DFT results

formula; space group; theory; remark; result
ScHfIrCo; F-43m; MS-PBEl; -; net magnetic moment 1.05 μB per formula unit
EuCu; Pm-3m; DFT-PBE; -; net magnetic moment 7.11 μB per formula unit
Al8SbAs7; F-43m; DFT-r2SCAN; -; total magnetic moment 0.00 μB per formula unit
two-layer pseudowollastonite (calcium metasilicate); -; DFT-r2SCAN; -; net magnetic moment 0.00 μB/formula unit
ZnMn2CrO6; P1; r²SCAN+U; -; total spin moment 10.0 μB per formula unit
MoH; P63/mmc; DFT-r2SCAN; -; magnetic moment 0.00 μB per formula unit
Zn2BeTe3; Imm2; DFT-HSE06; -; magnetic moment 0.00 μB/formula unit
Mg14CdZnO16; P4/mmm; DFT-HSE06; -; net moment 0.00 μB/formula unit
Sr2AlSbO6; P-3m1; DFT-r2SCAN; -; total spin moment 0.00 μB per formula unit
Sr2BeSi; P63/mmc; r²SCAN+rVV10; the magnetic order is undecided; total spin moment 0.18 μB per formula unit
Gd20O23(O2)7; C2/m; r²SCAN+rVV10; -; total spin moment per formula unit 0.00 μB
TiNiZn3; Pm-3m; DFT-r2SCAN; -; total spin moment 0.00 μB per formula unit
Ti15Ga5Sn4; I4/mcm; DFT-r2SCAN; -; total magnetic moment 0.00 μB/formula unit
Na3AlTe3; C2/m; r²SCAN+rVV10; -; magnetic moment 0.00 μB per formula unit
MnCoB2; Pmn21; DFT-PBEsol; other calculations of this phase find no net moment; magnetic moment 1.86 μB per formula unit
La2SeF4; R-3m; DFT-r2SCAN; -; total spin moment 0.00 μB per formula unit